DFT results

At the DFT (r2SCAN) level, RaPtCl6 [R-3m] (+0.75% biaxial strain in the (0001) plane) shows a median energy of the optical transitions of 6.219 eV, an energy relative to the unstrained cell of 0.116 meV/atom and a mean in-plane stress, positive in tension of 0.262 GPa.
At the rev-vdW-DF2 level, SbN9 [#148] (at 2 GPa) shows a median energy of the optical transitions of 5.023 eV.
According to OFR2, calcium hydride [#225] has a median energy of the optical transitions of 6.394 eV and an energy relative to the P63/mmc structure of -25.93 meV/atom.
According to DFT (PBEsol), GaSe [Pnnm] has a median energy of the optical transitions of 3.478 eV.
At the r²SCAN+D3(BJ) level, sodium bisulfide [#129] shows a median energy of the optical transitions of 7.914 eV.
According to LAK, Xe [Im-3m] has a median energy of the optical transitions of 10.40 eV.
According to TASK, indium sulphide [#9] has a median energy of the optical transitions of 7.096 eV.
At the hybrid DFT (HSE06) level, cerium disulfide [#225] shows a median energy of the optical transitions of 3.708 eV.